First-principles data

We ran r2SCAN on orthorhombic HfTiN (space group Cmmm) (remark: metallic, and in good metals electrons carry most of the heat) and found that its electronic thermal conductivity κe at 300 K estimated using the Wiedemann-Franz law is 24 W m⁻¹ K⁻¹, its ratio of bulk to shear moduli (K/G) is 1.82, its longitudinal acoustic velocity is 6.11 km s⁻¹, its shear sound velocity is 3.44 km s⁻¹, its average acoustic velocity is 3.83 km s⁻¹, its Debye characteristic temperature is 475 K and its κph,min is 1.3 W m⁻¹ K⁻¹.
We ran HSE06 on monoclinic MnZrF6·5H2O (space group C2) and found that its computed minimum vertical gap between the valence and conduction bands is 5.73 eV.
We ran r2SCAN on monoclinic CaHfSi2O7 (space group C2) and found that its mean Bader effective charge QB of Ca is 1.64 e, its mean Bader effective charge QB of Hf is 2.79 e, its mean Bader effective charge QB of Si is 3.33 e and its mean Bader effective charge QB of O is -1.58 e.
When C4H14Cl4N2Sn (space group P21/c) is calculated with r2SCAN+rVV10, the average electron effective mass is 4.10 m_e.